We ran DFT (PBEsol) on Cl₅CrNa₂O in Cm, monoclinic (remark: another spin order may be lower) and found that its magnetic moment is 1.00 μB per formula unit. We ran DFT (PBE) on Hf₃In₄O₁₂ in R3, rhombohedral and found that its magnetic moment per formula unit is 0.00 μB. When Ba₂O₃ in I4₁/amd, tetragonal is calculated with r2SCAN meta-GGA, the magnetic moment is 0.00 μB per formula unit. We ran r²SCAN+rVV10 on SrSnSe2 in R-3m and found that its magnetic moment per formula unit is 0.00 μB. When Te₅V in Cmcm, orthorhombic is calculated with r²SCAN+rVV10, the total magnetic moment per formula unit is 0.00 μ_B. When Ba₂S₄Si in Pnma, orthorhombic is calculated with r2SCAN meta-GGA, the net moment per formula unit is 0.00 μB. We ran optB86b-vdW on Ba₃IrO₆ in C2/m, monoclinic (remark: not the ground state) and found that its net moment per formula unit is 2.97 μB. We ran HSE06 hybrid DFT on BrLaO in P4/nmm, tetragonal and found that its net magnetic moment is 0.00 μB/formula unit. When As₂CuPtSr₂ in P-6m2, hexagonal is calculated with r2SCAN meta-GGA, the total spin moment per formula unit is 0.00 μB. We ran r2SCAN meta-GGA on Rb2KNpF6 in P21/c and found that its magnetic moment per formula unit is 4.0 μB. We ran r2SCAN meta-GGA on La₃O₆Zn in Cmc2₁, orthorhombic and found that its magnetic moment is 1.0 μB per formula unit. When Cu₃O₁₉Pa₇ in P6₃/m, hexagonal is calculated with r2SCAN meta-GGA, the magnetic moment is 0.00 μB per formula unit. We ran MS-PBEl on InNi₅ in P-62m, hexagonal (remark: another spin order may be lower) and found that its total spin moment per formula unit is 2.08 μB. When AgSiTa₃ in P4bm, tetragonal is calculated with r2SCAN meta-GGA, the net magnetic moment is 0.00 μB/formula unit. When InMnPd₂ in Fm-3m, cubic is calculated with r2SCAN meta-GGA, the magnetic moment is 4.4 μB per formula unit. We ran r2SCAN meta-GGA on EuLaO₂S in P3m1, trigonal and found that its magnetic moment is 6.0 μB/formula unit.